Compound & Symmetry & Theory & Logarithmic volume derivative of the magnetic moment & Bulk modulus B [GPa] \\
\hline
Nb₂Te₆Zr & C2/m & r2SCAN+rVV10 & 4.00 & 29.8 \\
Nb₅VW₂ & I4/mmm & r²SCAN & 4.97 & 188 \\
CoPd₂Sc₄ & R3̄m & r²SCAN & 2.38 & 91.6 \\
Co₄Ga₂La₃ & C2/m & r²SCAN & 1.57 & 72.1 \\
PdTi₂Zn₂ & Cmmm & r²SCAN & 1.14 & 128 \\
Pt₂Rh & I4/mmm & r²SCAN & 2.72 & 251 \\
PtGaO4 & I41md & r²SCAN & 0.11 & 232 \\
CaFeN₃ & Pmma & r²SCAN & 0.71 & 69.7 \\
BY & P4/mmm & r²SCAN & 0.97 & 70.6 \\
Y2CoAuC & P4/mmm & r²SCAN & 2.77 & 114 \\
Ti3Rh3Ga2 & R3m & r²SCAN & 0.43 & 183 \\
Eu2Cu(SO4)2(OH)4 & P21/c & r²SCAN & 0.00 & 65.6 \\
AuCoTi₄ & P4/mmm & r²SCAN & 2.28 & 144 \\
Ba2CuGa3 & Pmm2 & r²SCAN & -0.50 & 40.6 \\
CePd2Ga3 & P6/mmm & r²SCAN & 1.10 & 111 \\
B₃CrV & Cmcm & r²SCAN & 6.24 & 255 \\
B₂Cr₅Si & I4/mcm & r²SCAN & 3.39 & 163 \\
Co₃Pt₄W₂ & C2/m & r²SCAN & 1.71 & 263 \\
LaMn₂P₂ & I4/mmm & r²SCAN & 0.69 & 77.7 \\
Fe₅NbTi₄ & P4/mmm & r²SCAN & 4.87 & 187 \\
CoSc₂ & I4/mmm & r²SCAN & 0.76 & 75.4 \\
AgAl₂Se₄ & I4̄ & r2SCAN+rVV10 & 2.19 & 36.4 \\
Al₅Co₆W & Cmmm & r²SCAN & 1.95 & 189 \\
AsEuLi & Pnma & r²SCAN & -0.01 & 41.8 \\